Crystal	Space group	Method	Result
LuHfS2	P63/mmc	PBE	cell volume V (Z = 2) 147.7 Å³; volume per atom 18.46 Å³
NaCuZnSiS4	I-4, no. 82	r²SCAN	cell volume V (Z = 2) 316.8 Å³
LiSrBi	Pnma, no. 62	r2SCAN+rVV10	cell volume V 342.7 Å³; number of formula units Z 4
Gd2CuTiO6	P21/c	r2SCAN+U	cell volume V 234.2 Å³; number of atoms in the cell 20
Ba2VAs3	Pnma, no. 62	r²SCAN	cell volume V 729.1 Å³; number of atoms in the cell 24
Te11Se	C2, no. 5	PBEsol	cell volume V 746.0 Å³; number of atoms in the cell 24
ZrTiVMnGe2	Pmc21, no. 26	r²SCAN	cell volume V 193.9 Å³; number of atoms in the cell 12; volume per atom 16.16 Å³
NbV3O10	Pm, no. 6	HSE06+D3(BJ)	cell volume V (14 atoms) 175.6 Å³; volume per atom 12.54 Å³
RbMgPO4	Pnma	r²SCAN	cell volume V (Z = 4) 461.2 Å³; volume per atom 16.47 Å³
cubic perovskite CsMgF3	-	r2SCAN+D3(BJ)	cell volume V 73.19 Å³; number of formula units Z 1
NbP	P-6m2, no. 187	PBEsol	cell volume V (2 atoms) 31.12 Å³; volume per atom 15.56 Å³
Hf4Sb2AsP	P-3m1, no. 164	PBEsol	cell volume V 164.3 Å³; number of atoms in the cell 8